Calculated properties

Compound, Symmetry, Functional, Cell volume [Å³], Number of atoms in the cell
cesium palladium chloride CsPdCl3, "Ibam, #72", HSE06, 1347, 40